{"formula": "Ba7H12F2", "sg": "No. 174", "xc": "r2SCAN meta-GGA", "band gap E_g neglecting spin-orbit coupling (r2SCAN) [eV]": 3.77}
{"formula": "KFeCr2O7(O2)", "sg": "P21/m", "xc": "r²SCAN + SOC", "magnetic polarization J (spin only) [T]": 0.30}